Crystal  Symmetry  System  Functional  Remark  Result
CaLa<sub>2</sub>PtO<sub>6</sub>  P2<sub>1</sub>/c  hole carriers  HSE06 + spin-orbit coupling  The holes are so heavy that they may hop rather than move in bands, which the calculation assumes  Seebeck coefficient at 900 K (doping 1e+18 per cm³) 812 μV/K; Seebeck coefficient at 900 K (doping 1e+19 per cm³) 614 μV/K; Seebeck coefficient at 900 K (doping 1e+20 per cm³) 416 μV/K; Seebeck coefficient at 900 K (doping 1e+21 per cm³) 217 μV/K
MgHgSe<sub>2</sub>  P3m1  hole carriers  r2SCAN + spin-orbit coupling  The undoped crystal's own electrons and holes change the coefficient by 10 μV/K or more up to 10¹⁸ per cm³ at 600 K and up to 10¹⁹ at 900 K, and the second set's often at heavier doping and lower temperature too. Those values, of which some even have their sign reversed, hang on the gap, and on giving electrons and holes the same relaxation time. r2SCAN usually makes a gap too narrow. HSE06 gives these bands a gap of 1.03 eV  Seebeck coefficient at 900 K (doping 1e+18 per cm³) -27 μV/K; Seebeck coefficient at 900 K (doping 1e+19 per cm³) 458 μV/K; Seebeck coefficient at 900 K (doping 1e+20 per cm³) 291 μV/K; Seebeck coefficient at 900 K (doping 1e+21 per cm³) 125 μV/K
Na<sub>2</sub>ZnGe  Cmcm  negative charge carriers (e⁻)  HSE06 + spin-orbit coupling  -  Seebeck coefficient at 900 K (doping 1e+18 per cm³) -46 μV/K; Seebeck coefficient at 900 K (doping 1e+19 per cm³) -54 μV/K; Seebeck coefficient at 900 K (doping 1e+20 per cm³) -110 μV/K; Seebeck coefficient at 900 K (doping 1e+21 per cm³) -86 μV/K
NaI  Fm-3m  holes  HSE06 + spin-orbit coupling  -  Seebeck coefficient at 900 K (doping 1e+18 per cm³) 760 μV/K; Seebeck coefficient at 900 K (doping 1e+19 per cm³) 562 μV/K; Seebeck coefficient at 900 K (doping 1e+20 per cm³) 365 μV/K; Seebeck coefficient at 900 K (doping 1e+21 per cm³) 182 μV/K
La<sub>2</sub>GeMoO<sub>8</sub>  I-4  hole carriers  r2SCAN + spin-orbit coupling  The holes are so heavy that they may hop rather than move in bands, which the calculation assumes  Seebeck coefficient at 900 K (doping 1e+18 per cm³) 866 μV/K; Seebeck coefficient at 900 K (doping 1e+19 per cm³) 668 μV/K; Seebeck coefficient at 900 K (doping 1e+20 per cm³) 470 μV/K; Seebeck coefficient at 900 K (doping 1e+21 per cm³) 271 μV/K
CaAg<sub>2</sub>GeSe<sub>4</sub>  I222  hole carriers  r2SCAN + spin-orbit coupling  The undoped crystal's own electrons and holes change the coefficient by 10 μV/K or more up to 10¹⁸ per cm³ at 300 K, up to 10¹⁹ at 600 K and up to 10¹⁹ at 900 K, and the second set's often at heavier doping and lower temperature too. Those values hang on the gap, and on giving electrons and holes the same relaxation time. r2SCAN usually makes a gap too narrow. HSE06 gives these bands a gap of 0.63 eV  Seebeck coefficient at 900 K (doping 1e+18 per cm³) 9 μV/K; Seebeck coefficient at 900 K (doping 1e+19 per cm³) 89 μV/K; Seebeck coefficient at 900 K (doping 1e+20 per cm³) 144 μV/K
Ca<sub>4</sub>BiAsO  I4mm  negative charge carriers (e⁻)  r2SCAN + spin-orbit coupling  -  Seebeck coefficient at 900 K (doping 1e+18 per cm³) -528 μV/K; Seebeck coefficient at 900 K (doping 1e+19 per cm³) -338 μV/K; Seebeck coefficient at 900 K (doping 1e+20 per cm³) -169 μV/K; Seebeck coefficient at 900 K (doping 1e+21 per cm³) -83 μV/K
Ca<sub>2</sub>BiIrO<sub>8</sub>  Cmmm  hole carriers  r2SCAN + spin-orbit coupling  The undoped crystal's own electrons and holes change the coefficient by 10 μV/K or more up to 10¹⁹ per cm³ at 600 K and up to 10²⁰ at 900 K, and the second set's often at heavier doping and lower temperature too. Those values hang on the gap, and on giving electrons and holes the same relaxation time. r2SCAN usually makes a gap too narrow. HSE06 gives these bands a gap of 1.25 eV  Seebeck coefficient at 900 K (doping 1e+18 per cm³) 206 μV/K; Seebeck coefficient at 900 K (doping 1e+19 per cm³) 213 μV/K; Seebeck coefficient at 900 K (doping 1e+20 per cm³) 258 μV/K; Seebeck coefficient at 900 K (doping 1e+21 per cm³) 177 μV/K